DFT results

With r²SCAN with HSE06 band edges, we obtain for As_Se in ullmannite-type IrSbSe (in the growth that favours it most) a formation energy with the Fermi level at midgap of 0.33 eV. With DFT (PBEsol), we obtain for neutral Ge_Sn (site 3 of 5) in monoclinic Si6GeSn5 (space group Cm, monoclinic) (36-atom cell) a density of states within about 0.4 eV of the Fermi energy of 0.123 states/eV per atom. With r²SCAN+rVV10, we obtain for amorphous SiSe (atomic ratio Si:Se = 15:85) (remark: a learned potential made the glass; this method failed its lab check; its conductivities tend to be low) an AF thermal conductivity at 100 K of 0.113 W/(m K), an AF thermal conductivity at 150 K of 0.119 W/(m K), an AF thermal conductivity at 200 K of 0.122 W/(m K), an AF thermal conductivity at 250 K of 0.124 W/(m K), an AF thermal conductivity at 400 K of 0.126 W/(m K) and an AF thermal conductivity at 500 K of 0.127 W/(m K). With DFT (r2SCAN), we obtain for TiPt6Pd (space group P4/mmm) (-1% biaxial strain in the (001) plane) a volume of 15.0 Å³ per atom. With r²SCAN+rVV10, we obtain for monoclinic C6H8NO3P (space group P21, monoclinic) an oxygen 2p occupation number per atom of 5.0, an occupied O 2p band center relative to the valence band maximum of -2.87 eV, a nitrogen 2p occupation number per atom of 4.0 and an occupied N 2p band center relative to the valence band maximum of -6.77 eV. Calculations on monoclinic YMoN3(010) (space group P21/m, monoclinic) (7.3 Å film) with DFT (PBEsol) yield a CBM depth below vacuum of 3.08 eV. With r²SCAN+SOC, we obtain for tetragonal Sr2AgCuSe2F2 (space group P-4m2, tetragonal) an intrinsic electron or hole concentration at 900 K of 8.3e+15 cm⁻³. Calculations on tetragonal ordered TiNiCuIn0.5Al0.5 (space group P-4m2, tetragonal) with rVV10 yield a density of states within about 0.2 eV of the Fermi energy of 0.553 states/eV per atom. Calculations on cubic InRh5S8 (space group F-43m, cubic) with DFT (r2SCAN) yield a d(log moment)/d(log volume) of 0.14 and a bulk modulus of elasticity of 115 GPa. With DFT (r2SCAN), we obtain for CaGeSeO6 (space group P312) (at 300 K) a median phonon MFP for thermal transport of 39 nm, a v_median of heat-carrying phonons of 3.8 km s⁻¹ and a median phonon scattering time for heat-carrying modes of 10 ps. Calculations on cubic Au6SiBi2 (space group Fm-3m, cubic) with DFT (r2SCAN) (remark: elastically unstable) yield an elastic tensor component C11 of 143 GPa, an elastic tensor component C12 of 94.9 GPa and an elastic tensor component C44 of -11.4 GPa. With DFT (PBEsol), we obtain for TaCoRh2 (space group P4/mmm) an E_form of -0.48 eV atom⁻¹.